First-principles data

Task: estimate the HSE06 hybrid DFT result for Cu2SiTe3 (Cc).
Answer: cell volume V 631.2 Å³ and number of atoms in the cell 24

Q: What does r2SCAN+U give for LaV3O6 (P42/n)?
A: The unit-cell volume (Z = 4) is 447.6 Å³.

Q: What does PBE+U give for Mn3Al4O6F6 (I-43m)?
A: The cell volume V (Z = 2) is 594.3 Å³.

Q: What does r2SCAN meta-GGA give for WMoRu2 (Pmmm)?
A: The volume of the unit cell is 58.87 Å³ and the number of atoms in the cell is 4.